According to r2SCAN, La3PdIn12 (P4/mmm, #123) has an interband imaginary permittivity ε″ at 3 eV of 10 and an interband imaginary permittivity ε″ at 5 eV of 6.7.
According to r2SCAN+rVV10, amorphous Hf21Zr7.2La6.2O65.6 (remark: a learned potential made the glass; this method failed its lab check; its conductivities tend to be low) has a thermal conductivity at 100 K from Allen-Feldman theory of 0.406 W/(m·K), a thermal conductivity at 150 K from Allen-Feldman theory of 0.557 W/(m·K), a thermal conductivity at 200 K from Allen-Feldman theory of 0.670 W/(m·K), a thermal conductivity at 250 K from Allen-Feldman theory of 0.749 W/(m·K), a thermal conductivity at 400 K from Allen-Feldman theory of 0.875 W/(m·K) and a thermal conductivity at 500 K from Allen-Feldman theory of 0.913 W/(m·K).
At the r2SCAN+rVV10 level, Ge2AsTe3 (Immm, #71) shows a ΔE_f of 0.06 eV atom⁻¹.
At the r2SCAN with HSE06 band edges level, the N_O defect in ScNbO4 (scandium niobate) (Pnc2, #30) (crystallographic site 4c, frac. coords. [0.34, 0.74, 0.57]) (remark: further charges may be stable) shows a zero-phonon line energy E_ZPL for capture of an electron by the defect with charge 0 of 3.23 eV, a reorganization energy for electron capture by the q = 0 defect of 1.06 eV, an average vibrational quantum for electron capture by a centre of charge 0 of 62 meV, a lower-bound estimate of the Huang–Rhys parameter S for electron trapping in charge state 0 of 17.1, a classical energy barrier to non-radiative electron capture by the defect in charge state 0 of 1.11 eV and an emission peak energy for radiative electron capture in charge state 0 of 2.17 eV.
According to r2SCAN, Sr2Fe3O3S2 (Pbam) has an averaged Sr self-IFC of 101 N/m, an averaged Fe self-IFC of 127 N/m, an averaged O self-IFC of 142 N/m and an averaged S self-IFC of 94 N/m.
At the r2SCAN level, SrAg8Al4 (I4/mmm) shows an absorption cross section per unit volume of a small sphere in water from 400 to 700 nm of 18 μm²/μm³ and an absorption cross section per unit volume of a small sphere in water from 700 to 1350 nm of 3.8 μm²/μm³.
According to r2SCAN, Ta3Mo (P4/nmm) has an absorption cross section per unit volume of a small sphere in water from 400 to 700 nm of 13 μm²/μm³ and an absorption cross section per unit volume of a small sphere in water from 700 to 1350 nm of 5.8 μm²/μm³.
At the derived from perturbation theory for the dielectric response (r2SCAN) level, Ba2YInSe5 (Cmc2_1, #36) shows a maximum principal refractive index n_max of 2.52 and an average transverse effective charge of indium of 2.76 e.
According to r2SCAN+rVV10 shifted to the HSE06 gap, Pr(HPO3)(H2PO2)·2H2O (P2_12_12_1, #19) has a refractive index in the long-wavelength limit of 1.60, an electronic dielectric constant of 2.55, a real part of the complex refractive index at 589 nm of 1.61, a long-wavelength Δn of 0.024, a Δn(589 nm) of 0.025 and an Abbe coefficient of 63.
At the r2SCAN level, Pd7Te (Fm-3m, #225) shows a shear modulus μ of 26.3 GPa, a Young's modulus of 74.9 GPa, a Poisson ratio (ν) of 0.43, a crystallographic density D_x of 11.6 g/cc, a bulk modulus under hydrostatic loading of 168 GPa and a universal anisotropy index A^U of 3.8.
At the r2SCAN level, ordered CuGa0.5Al0.5SeS (C2, #5) (remark: signs depend on the cell's orientation) shows a linear EO (Pockels) coefficient r43 of 1.64 pm/V, a linear EO (Pockels) coefficient r32 of 1.57 pm/V, a linear EO (Pockels) coefficient r61 of -1.32 pm/V, a linear EO (Pockels) coefficient r12 of -1.26 pm/V, a linear EO (Pockels) coefficient r22 of 0.39 pm/V and a linear EO (Pockels) coefficient r41 of 0.31 pm/V.
According to r2SCAN + SOC, Hf2Fe3Ru (P6_3/mmc, #194) has a m_L(Fe) with spins along the c direction of 0.049 μB, a m_orb(Fe) for M ∥ a of 0.064 μB and a m_orb(Ru) for M ∥ a of 0.008 μB.
According to vdW-DF, the neutral V_Te defect (site 1 of 3) in Sb2STe2 (P-1, #2) (30-site supercell) has a calculated largest energy gap near the Fermi level of 0.256 eV and a calculated highest occupied to lowest unoccupied eigenvalue gap of 0.256 eV.
According to r2SCAN with HSE06 band edges, the Mg_Y defect in Y3O4Br (Cmcm, #63) (crystallographic site 4c, frac. coords. [0, 0.38, 0.25]) has a (0/1-) defect level above the top of the valence band of 1.14 eV and a (0/1-) defect level below the bottom of the conduction band of 4.64 eV.
According to r2SCAN+rVV10, RbAgPb2Br6 (R3) has a volume per atom of 35.1 Å^3/atom.
At the r2SCAN level, the (100) facet of BaCaCuO3 (C2/m, #12) (top layer BaCaO2, then Cu2O2) shows a change in distance of the outermost Ba atoms from the slab midplane on relaxation of 0.17 Å, a change in distance of the outermost Ca atoms from the slab midplane on relaxation of -0.12 Å and a change in distance of the outermost O atoms from the slab midplane on relaxation of -0.01 Å.
At the r2SCAN level, amorphous Zn47Sn37Ga16 oxide (remark: a learned potential made the glass) shows an ε(0) of 14.208.
According to r2SCAN+rVV10 shifted to the HSE06 gap, C5H7AgO2 (P2_1/c, #14) has a refractive index in the long-wavelength limit of 1.80, an electronic dielectric constant of 3.24, a real part of the complex refractive index at 589 nm of 1.84, a long-wavelength Δn of 0.158, a Δn(589 nm) of 0.194 and an Abbe coefficient of 24.
At the HSE06 + SOC level, AlAs0.75Sb0.25/GaAs0.75Sb0.25 on AlP0.5Sb0.5(001) shows a conduction band step from AlAs0.75Sb0.25 to GaAs0.75Sb0.25 of -0.329 eV, a valence band step from GaAs0.75Sb0.25 to AlAs0.75Sb0.25 of -0.502 eV, a calculated bandgap of AlAs0.75Sb0.25 of 1.591 eV and a calculated bandgap of GaAs0.75Sb0.25 of 0.761 eV.
At the r2SCAN level, Zr2Co3Pt (R-3m, #166) shows an absorption cross section per unit volume of a small sphere in water from 400 to 700 nm of 13 μm²/μm³ and an absorption cross section per unit volume of a small sphere in water from 700 to 1350 nm of 3.4 μm²/μm³.
At the r2SCAN+rVV10 level, Y2ScSe4 (Imma) (remark: metallic, and in good metals electrons carry most of the heat) shows a bulk modulus divided by modulus of rigidity of 1.47, a longitudinal sound velocity of 4.81 km s⁻¹, a S-wave velocity V_S of 2.87 km s⁻¹, a Debye sound velocity v_D of 3.17 km s⁻¹, a θ_D of 323 K and a minimal lattice thermal conductivity (k_min) of 0.69 W/(m·K).
At the r2SCAN+rVV10 level, KSbSeS (P-1, #2) shows an average phonon frequency of the K atoms of 117 cm-1, an average phonon frequency of the Sb atoms of 109 cm-1, an average phonon frequency of the Se atoms of 120 cm-1 and an average phonon frequency of the S atoms of 208 cm-1.
At the r2SCAN level, YNiAuSi2 (I-4m2) shows an incompressibility of 138 GPa.
According to HSE06 + SOC, holes in ZrSe2 (zirconium diselenide) (R-3m, #166) has a maximum S²σ/τ at 300 K for abs(S) ≥ 100 μV/K of 6.6 ×10¹⁰ W/(m K² s).
According to r2SCAN, SrMgRh2Ga2 (P-3m1) has an absorption cross section per unit volume of a small sphere in water from 400 to 700 nm of 25 μm²/μm³ and an absorption cross section per unit volume of a small sphere in water from 700 to 1350 nm of 4.9 μm²/μm³.
At the r2SCAN level, ScTi2Ni9 (P4/mmm, #123) shows a ħω_p of 2.93 eV, a root-mean-square Fermi velocity of 2.73 ×10⁵ m/s, a resistivity–mean free path product (ρλ) of 21.8 ×10⁻¹⁶ Ω m², a smallest principal plasma frequency of 2.74 eV, a plasma frequency along the direction where it is highest of 3.02 eV and a resistivity–mean free path product along the best axis of 21.3 ×10⁻¹⁶ Ω m².
At the PBEsol+DMFT at 600 K with a fixed double counting, paramagnetic level, V3Se4 (C2/m, #12) shows an E_g (DMFT, paramagnetic) of 0.0 eV, a DMFT instantaneous local magnetic moment of 2.721 μB and a long-time local moment from DMFT of 2.40 μB.
According to r2SCAN+U, Li4CrNbO6 (C2, #5) has a mean atoms-in-molecules (AIM) charge on Li of 0.90 e, a mean atoms-in-molecules (AIM) charge on Cr of 1.82 e, a mean atoms-in-molecules (AIM) charge on Nb of 2.82 e and a mean atoms-in-molecules (AIM) charge on O of -1.37 e.
According to r2SCAN, Sc4RhBi (P2_1/m, #11) has a zz component of the Rh electric-field-gradient tensor in its principal axis system of -6.77 ×10²¹ V/m², an asymmetry parameter η of the Rh EFG tensor of 0.81, a zz component of the Bi electric-field-gradient tensor in its principal axis system of 35.1 ×10²¹ V/m², an asymmetry parameter η of the Bi EFG tensor of 0.14, a magnitude of C_Q(Bi) of 358 MHz and a position of the highest-frequency peak in the bismuth NQR spectrum of 59.5 MHz.
According to r2SCAN+rVV10, the (0001) facet of PbS2 (lead(IV) sulfide) (P-3m1, #164) has a surface energy σ of 0.16 J/m^2.
According to r2SCAN, SrAuZn2Ge (I4mm, #107) has a zz component of the Sr electric-field-gradient tensor in its principal axis system of 4.06 ×10²¹ V/m², an asymmetry parameter η of the Sr EFG tensor of 0.00, a magnitude of C_Q(Sr) of 29.9 MHz, a position of the highest-frequency peak in the strontium NQR spectrum of 4.99 MHz, a zz component of the Zn electric-field-gradient tensor in its principal axis system of 1.62 ×10²¹ V/m² and an asymmetry parameter η of the Zn EFG tensor of 0.30.
At the r2SCAN level, TiCo2AsP (P3m1) (1 + 1 superlattice) (remark: doubtful: the average over energy may be far from the value at the Fermi level itself, and can even change the other way) shows a density of electronic states g(E) within roughly 0.4 eV on either side of the Fermi level of 0.745 states/eV per atom.